Crystal, Space group, Case, Method, ΔEf without atomic relaxation [eV], Change in net magnetisation [μB]
Zn5Se4S, R3m, "neutral Se vacancy, site 3a at 0 0 0.15, Se-rich", DFT-r2SCAN, 4.54, 0.0